Simulation summary

crystal & symmetry & method & result \\
\hline
orthorhombic YbAlO3 & - & r2SCAN & minimum aluminum–oxygen bond distance d_min 1.89 Å; minimum ytterbium–oxygen bond distance d_min 2.20 Å \\
Rh3IrAl4 & Pmmm & r2SCAN & average QTAIM atomic volume of Rh 21.1 Å^3; average QTAIM atomic volume of Ir 23.9 Å^3; average QTAIM atomic volume of Al 4.7 Å^3 \\